DFT results

- TaNbIr2Sn2 [Pm], 193Ir Mössbauer spectrum: r2SCAN meta-GGA average isomer shift relative to Ir metal 1.08 mm/s
- V2Ir3Pt3 [Pm], 193Ir Mössbauer spectrum: r2SCAN meta-GGA average isomer shift relative to Ir metal 0.32 mm/s